When cadmium silicon phosphide (Pca2_1) is calculated with r²SCAN+rVV10, the total magnetic moment per formula unit is 0.00 μB.
We ran PBEsol on CuAl2-type iron digermanide and found that its total magnetic moment per formula unit is 0.00 μB.
When Th3PbSi4O16 (C222) is calculated with r²SCAN+rVV10, the total magnetic moment per formula unit is 0.00 μB.
When LiSi2As3 (Cc) is calculated with r²SCAN, the total magnetic moment per formula unit is 0.00 μB.